Computed values

TiTaAuC (R3m, no. 160) / PET-MAD-S 1.6 (machine-learned potential) / heat of formation: -0.65 eV/atom
LaMgNiAl (Cmc2_1, no. 36) / DFT-r2SCAN / heat of formation: -0.40 eV/atom
Ti6NiTe2 (P-62m, no. 189) / DFT-r2SCAN / heat of formation: -0.49 eV/atom
Pt2SO (Fmmm, no. 69) / rSCAN (remark: doubtful: it includes the strain energy of another functional's geometry) / heat of formation: -0.43 eV/atom